Calculated properties

| Formula | Symmetry | Case | Theory | ΔE vs. ferromagnetic start [meV per Cr atom] |
|---|---|---|---|---|
| Sr2CrNbO6 | Fm-3m, cubic | non-spin-polarized | PBEsol | 807.7 |